GGA-PBE run on Ca6SiCO2 in Fm-3m finished: conventional cell volume (40 atoms) = 793.6 Å³
GGA-PBEsol run on Rh2O3(III)-type indium sesquioxide finished: conventional cell volume = 501.4 Å³, number of formula units Z = 8
r2SCAN+rVV10 run on tetragonal OsThBr in P4/nmm finished: conventional cell volume = 151.0 Å³, number of formula units Z = 2
r²SCAN run on Ti2BiO in Cmmm finished: conventional cell volume (16 atoms) = 318.6 Å³
r2SCAN+rVV10 run on triclinic C18H30N4O8S2 in P-1 finished: conventional cell volume = 551.2 Å³, number of formula units Z = 1
GGA-PBEsol run on MgTa2O6 in P42/mnm finished: conventional cell volume (18 atoms) = 205.8 Å³
vdW-DF3-opt1 run on TaNb2Mo in Immm finished: conventional cell volume = 135.9 Å³, number of formula units Z = 2
PET-OMat-S+D3(BJ) (machine-learned potential) run on orthorhombic TlCsP2S6 in Imm2 finished: conventional cell volume (Z = 2) = 537.7 Å³, volume per atom = 26.89 Å³
r²SCAN run on monoclinic BeNb2Si in P21/m finished: conventional cell volume = 113.6 Å³, number of formula units Z = 2
GGA-PBEsol run on orthorhombic Al2NP in Pmn21 finished: conventional cell volume (Z = 2) = 116.6 Å³
r²SCAN run on monoclinic Zn3Tl2F8 in C2/m finished: conventional cell volume (26 atoms) = 423.0 Å³
r²SCAN run on orthorhombic perovskite RhNdO3 finished: conventional cell volume (20 atoms) = 243.4 Å³, volume per atom = 12.17 Å³